DFT results

crystal & symmetry & method & result \\
\hline
Sr$_3$GaAs$_3$ & Pnma & r²SCAN+rVV10 & cell volume 1589 Å³; number of atoms in the cell 56 \\
Ra$_4$Sb$_2$O & I4mm & r²SCAN+rVV10 & cell volume (14 atoms) 550.1 Å³ \\
WGeO$_4$ & Pnna & PBEsol & cell volume (Z = 4) 312.3 Å³ \\
Mg$_3$ZnO$_4$ & Cmmm & PBEsol & cell volume 151.0 Å³; number of formula units Z 2 \\